## rhombohedral BiInO3 (01-12) (R3c, rhombohedral)
r2SCAN results
E_surf: 0.8 J m-2

## tetragonal Sr2CaRh4Sn3 (P-4m2, tetragonal)
r2SCAN results
unscreened Drude plasma energy: 2.94 eV
smallest eigenvalue of the unscreened plasma frequency tensor: 2.82 eV
lowest-energy plasmon: 12.38 eV
localised surface plasmon Q factor (−ε_1/ε_2) for 633 nm light: 0.03
solar absorptivity of the opaque material: 45 %
visible light transmittance of a 10 nm film: 29 %

## CsKCdCl4 (P21/m)
r²SCAN+rVV10 shifted to the HSE06 gap results
E_onset (direct absorption, α = 1/μm): 5.34 eV
calculated absorption onset relative to the band gap: 0.07 eV
E_onset (direct absorption, α = 10/μm): 6.00 eV
α at 589 nm (direct transitions only): 0.00 per μm
theoretical maximum power conversion efficiency of a 0.5 μm thick solar cell from direct absorption: 0.0 %

## monoclinic BiMnSe2I (C2/m, monoclinic)
HSE06 results
calculated bandgap: 2.1 eV

## monoclinic Ag2SiSe3 (P21/c, monoclinic)
HSE06 + spin-orbit coupling results
S (undoped, 900 K): -808 μV/K

## Sc2O3 (Ia-3), S migration by the interstitial mechanism, bixbyite, charge -2
HSE06 results
remark: In r2SCAN a form with the displaced host atom further from the guest, or the host further rearranged, lies up to 1.1 eV below the lowest compact form
three-dimensional migration energy: 1.71 eV

## trigonal MgCd2O3 (P-3m1, trigonal), +1.5% (0001) biaxial strain
PBEsol results
lowest ω_opt(Γ) (< 0 if imaginary): 93.10 1/cm
mean phonon thermal conductivity κ_ph at a temperature of 300 K: 4.644 W/(m·K)
κ_L perpendicular to c at 300 K: 4.681 W/(m·K)
phonon thermal conductivity along the c-axis at 300 K: 4.571 W/(m·K)
average lattice thermal conductivity of the isotopically pure crystal at 300 K: 4.700 W/(m·K)

## V2CuCS2 (P3m1)
TM results
remark: doubtful: the cell isn't fully relaxed
E_f: -0.7 eV per atom